First-principles data

With r²SCAN+SOC, we obtain for holes in Er(OH)2Cl in P21/m a maximum power factor divided by relaxation time at 300 K of 7.2 ×10¹⁰ W/(m K² s), a maximum power factor divided by relaxation time at 600 K of 20 ×10¹⁰ W/(m K² s) and a maximum power factor divided by relaxation time at 900 K of 33 ×10¹⁰ W/(m K² s).
With DFT (r2SCAN), we obtain for Sn₂Y₃Si₂ in C2/m a Vzz(Sn) of -13.7 ×10²¹ V/m², a (Vxx − Vyy)/Vzz at the Sn site of 0.21, a Vzz(Si) of -3.94 ×10²¹ V/m² and a (Vxx − Vyy)/Vzz at the Si site of 0.18.
With r²SCAN+rVV10, we obtain for Ba₂GeBi₅ in I4mm an unscreened intraband plasma energy of 3.30 eV, a smallest principal value of unscreened ħω_p of 1.68 eV, an energy of the lowest-lying plasmon of 10.81 eV, a localised surface plasmon Q factor (−ε1/ε2) for 633 nm light of 0.16, a solar absorptance of an opaque sample of 43 % and a T_lum (film thickness 10 nm) of 23 %.
With DFT (r2SCAN), we obtain for AlMn₈Zr₃ in Cm an atomic volume of 16.0 Å³ per atom.
With r²SCAN, harmonic, we obtain for CuCd2InSe4 in I-42m a lowest optical phonon frequency ω_opt(Γ) in r2SCAN (< 0 if imaginary) of 49 cm⁻¹, a max. phonon frequency at q = 0 (r2SCAN, without NAC) of 199 cm⁻¹, a r2SCAN minimum phonon frequency ω_min over cell-doubling modes (< 0 if imaginary) of 35 cm⁻¹, a largest imaginary phonon frequency (r2SCAN, given as negative, 0 if none) of 0 cm⁻¹, a maximum phonon frequency (r2SCAN) of 211 cm⁻¹ and a ⟨ωph⟩ (r2SCAN) of 128 cm⁻¹.
With r²SCAN+rVV10, we obtain for Pb₃Tl₂Br₈ in C2/m a Vzz(Tl) of -4.11 ×10²¹ V/m² and a (Vxx − Vyy)/Vzz at the Tl site of 0.08.
With r²SCAN+U, we obtain for NiSO4·H2O in C2/c (at 300 K) a median group speed of heat-conducting phonon modes of 2.9 km s⁻¹.
With CHGNet 0.3.0 (machine-learned potential), we obtain for Rh₃IrYCa in R3m ([0001], [1-100] shear strain component = +3.6%) (remark: without LO-TO splitting) a top zone-centre optical mode of 196 cm⁻¹.
With DFT (r2SCAN), we obtain for InVSe2 in P-6m2 (+0.75% shear strain between [0001] and [1-100]) a lowest optical phonon frequency at Γ (imaginary shown as negative) of 22.79 cm⁻¹.
Calculations on sodalite-type Ga₃Na₄Ge₃O₁₂Cl with DFT (r2SCAN) yield a total magnetic moment per atom of 0.00 μB per atom.
Calculations on CoMg₂LaSr in P4/mmm with DFT (r2SCAN) yield a magnitude of the La quadrupole coupling constant of 29.4 MHz, a highest NQR transition frequency for La of 6.30 MHz, a Vzz(Mg) of -2.80 ×10²¹ V/m², a (Vxx − Vyy)/Vzz at the Mg site of 0.26, a magnitude of the Mg quadrupole coupling constant of 13.5 MHz and a highest NQR transition frequency for Mg of 3.98 MHz.
With DFT (r2SCAN), we obtain for Sr2Pd6SiSb in C2/m a per-atom electron population of the occupied Sb(5p) states of 3.8 and a band center ε_5p − EF of occupied Sb states of -3.32 eV.
With r²SCAN+U, we obtain for SrCaCuO3 in Imm2 a per-atom electron population of the occupied Cu(3d) states of 9.3, an occupied Cu 3d band center relative to the valence band maximum of -4.02 eV, a per-atom electron population of the occupied O(2p) states of 5.3 and an occupied O 2p band center relative to the valence band maximum of -2.25 eV.
With r²SCAN+rVV10, we obtain for Li2PdCl5 in Cmcm an intensity reflection coefficient at 450 nm of 21 %, an intensity reflection coefficient at 550 nm of 28 %, an intensity reflection coefficient at 633 nm of 37 % and an intensity reflection coefficient at 650 nm of 38 %.
With r²SCAN+rVV10, we obtain for PrPt₂(110) [Fd-3m]/ZnS(110) [F-43m] a shortest nearest-neighbor distance across the interface of 2.44 Å and a dipole-induced potential shift at the interface of -0.83 eV.
Calculations on CuIrRu in P4/nmm with DFT (r2SCAN) yield an atomic volume of 13.2 Å³ per atom.
Calculations on InSc₅ in Cm with DFT (r2SCAN) yield an electronic density of states at the Fermi level N(EF) of 0.74 per eV per atom.
Calculations on Fr2OsO2F4 in C2/m with DFT (r2SCAN) yield a mean net atomic charge of Fr from Bader analysis of 0.95 e, a mean net atomic charge of Os from Bader analysis of 2.68 e, a mean net atomic charge of O from Bader analysis of -0.87 e and a mean net atomic charge of F from Bader analysis of -0.71 e.
With DFT (r2SCAN), we obtain for Cu₂AgCl₄ in I-4 a lowest optical phonon frequency at Γ (imaginary shown as negative) of 41.99 cm⁻¹.
With HISS, we obtain for Pt₃W in Pm-3m a DOS near EF (about ±0.2 eV) of 1.151 states/eV per atom and a mean Fermi velocity ⟨vF⟩ of 3.396 10⁵ m/s.
With DFT (r2SCAN), we obtain for PdMgSrSi₂ in I-4m2 a real permittivity ε′ at 633 nm of 3.9 and an imaginary permittivity ε″ at 633 nm of 12.
With r²SCAN with HSE06 band edges, we obtain for Li-site Cr in La₅Li₅Si₄N₁₂ in P-4b2 (2c position, (x, y, z) = (0, 0.5, 0), growth chemical potentials minimizing the defect's E_form) a formation energy with the Fermi level at midgap of 0.62 eV.
With DFT (r2SCAN), we obtain for ZnMn in P4/nmm a C_abs/V of a small sphere in water (400–700 nm) of 16 μm²/μm³ and a C_abs/V of a small sphere in water (700–1350 nm) of 6.0 μm²/μm³.
Calculations on Rh₃VTi₄ in P4/mmm with DFT (r2SCAN) yield a largest on-site spin moment (sphere-integrated) of 1.31 μ_B.
With r²SCAN+U, we obtain for WLaBa₂O₆ in C2/m a u_rms(W) along a at 298 K of 0.081 Å, a b-axis RMS displacement of W at 298 K of 0.063 Å, an rms vibrational amplitude of tungsten in the c direction at 298 K of 0.069 Å, a u_rms(O) along a at 298 K of 0.124 Å, a b-axis RMS displacement of O at 298 K of 0.127 Å and an rms vibrational amplitude of oxygen in the c direction at 298 K of 0.112 Å.
With r²SCAN+SOC, we obtain for positive charge carriers (holes) in CaBO₃H in P2₁/c a maximum power factor divided by relaxation time at 300 K of 17 ×10¹⁰ W/(m K² s), a maximum power factor divided by relaxation time at 600 K of 26 ×10¹⁰ W/(m K² s) and a maximum power factor divided by relaxation time at 900 K of 25 ×10¹⁰ W/(m K² s).
With DFT (r2SCAN), we obtain for Ir₄RaS₈ in C2/m a theoretical min. direct gap (incl. SOC) of 1.01 eV.
With r²SCAN+rVV10, we obtain for OsCs₂BrCl₅ in I4mm a theoretical Eg^dir of 0.33 eV and a theoretical E_gap with SO coupling of 0.41 eV.
With HSE06+SOC, we obtain for the Ga₀.₁₈₇₅Al₀.₈₁₂₅Sb/InSb₀.₁₈₇₅P₀.₈₁₂₅ heterojunction, coherently strained to (001)-oriented InAs an electron barrier from Ga0.1875Al0.8125Sb into InSb0.1875P0.8125 of -0.954 eV, a hole barrier from Ga0.1875Al0.8125Sb into InSb0.1875P0.8125 of 0.315 eV, a theoretical Eg(Al₀.₈₁₂₅Ga₀.₁₈₇₅Sb) of 1.335 eV and a theoretical Eg(InP₀.₈₁₂₅Sb₀.₁₈₇₅) of 0.696 eV.
Calculations on CuPd₂Fe in I4/mmm (+−+− spin arrangement) with DFT (r2SCAN) yield a maximum local spin moment of 3.488 μ_B and an energy relative to the FM-initialized state of 153.3 meV per Fe atom.
With DFT (r2SCAN), we obtain for Zr₂HfSb₂ in P4/mbm an unscreened intraband plasma energy of 2.44 eV, a smallest principal value of unscreened ħω_p of 2.39 eV, an energy of the lowest-lying plasmon of 17.48 eV, a solar absorptance of an opaque sample of 46 %, a T_lum (film thickness 10 nm) of 27 % and a bandwidth of hyperbolic dispersion of 0.00 eV.
Calculations on Ti-site Mg next to Ti-site Mg in rutile (TiO₂) with hybrid DFT (HSE06) (remark: sensitive to the host's soft mode; Mg_Ti–Mg_Ti(-4) may not be converged) yield an association energy (positive = bound) for Mg_Ti²⁻ + Mg_Ti²⁻ ⇌ (Mg_Ti-Mg_Ti)⁴⁻ of -0.04 eV.